Formula, Symmetry, Theory, Result
Co₃RuNi₄, P4/mmm, r²SCAN, cell volume 88.88 Å³; number of atoms in the cell 8
Sc₂Se₃, R3̄m, MACE-MPA-0+D3(BJ) (machine-learned potential), cell volume (hexagonal axes) 345.2 Å³; number of atoms in the cell 15
TaNi₆Sn, P4/mmm, r2SCAN+rVV10, cell volume (8 atoms) 97.24 Å³
Cs₂HgSe₂, Pbam, r2SCAN+D4, cell volume 410.3 Å³; number of formula units Z 2
MoO(OH), Pmn21, r2SCAN+U, cell volume 75.68 Å³; number of formula units Z 2
AgGaSe₂, P4̄m2, r²SCAN, cell volume (Z = 1) 99.32 Å³
AgAsO2, C2, r²SCAN, cell volume (Z = 4) 266.9 Å³
ceria (CeO₂), Fm3̄m, PBEsol, cell volume (Z = 4) 157.3 Å³
Hf₄Nb₂C₃N₃, Pm, PET-OMat-S (machine-learned potential), cell volume (12 atoms) 141.8 Å³
cubic RbGeI₃, -, r²SCAN, cell volume 208.6 Å³; number of formula units Z 1; volume per atom 41.73 Å³
PrNHCl, P6₃mc, rev-vdW-DF2, cell volume 142.4 Å³; number of formula units Z 2
Zr₃₅Ti₃₆CoAl₃₆, R3̄m, r²SCAN, "cell volume (hexagonal axes, 324 atoms) 5971 Å³"
Zr₅NiSb₃, P6₃/mcm, PBE, cell volume (18 atoms) 374.2 Å³; volume per atom 20.79 Å³
Li₂CdThTe₄, P2/m, PBEsol, cell volume (8 atoms) 222.5 Å³
Al₃SbTe₃, Pmm2, r2SCAN+D4, cell volume (7 atoms) 219.2 Å³
MgPt₇In₂P₂, I4/mmm, r²SCAN, cell volume 439.4 Å³; number of formula units Z 2; volume per atom 18.31 Å³
Ce₂CrReN₆, I4mm, r²SCAN, cell volume 230.4 Å³; number of atoms in the cell 20
orthorhombic Ga₂Se₃, Imm2, PET-OMAD-S (machine-learned potential), cell volume (Z = 2) 243.9 Å³; volume per atom 24.39 Å³
HNiO₂, Cmcm, PET-OMat-S (machine-learned potential), cell volume 132.9 Å³; number of atoms in the cell 16
Ta2SeS4, C2/m, PBE+D3(BJ), cell volume 280.2 Å³; number of atoms in the cell 14
TaNb₈Te, P2₁/c, r²SCAN, cell volume 808.8 Å³; number of atoms in the cell 40
InAl2P2As, I-4m2, HSE06, cell volume 275.1 Å³; number of formula units Z 2; volume per atom 22.93 Å³
Y₂VAsO₈, I4̄m2, PBEsol, cell volume (Z = 2) 313.4 Å³
Hf₃Ga₅, Pmmm, SevenNet-l3i5 (machine-learned potential), cell volume (Z = 1) 143.6 Å³; volume per atom 17.95 Å³
RuFeP₂, P2₁/m, PET-OMat-S (machine-learned potential), cell volume (Z = 2) 99.88 Å³
HgMg₇S₆Se₂, P3m1, PBEsol, cell volume 380.7 Å³; number of atoms in the cell 16
Pd2MoO4, C2/c, r²SCAN, cell volume (Z = 4) 348.9 Å³; volume per atom 12.46 Å³
ScPdCuGe₂, I4̄m2, r²SCAN, cell volume 164.1 Å³; number of atoms in the cell 10
TaNbCr₄, F4̄3m, PBEsol, cell volume (24 atoms) 323.3 Å³; volume per atom 13.47 Å³
Cd4SeTe3, R3m, Stillinger-Weber (force field), "cell volume (hexagonal axes, 24 atoms) 776.2 Å³"
NiMnO(PO₄), C2/c, r2SCAN+U, cell volume 349.4 Å³; number of formula units Z 4
Sc3Ni4Ge2Si2, Immm, PBE, cell volume 323.0 Å³; number of formula units Z 2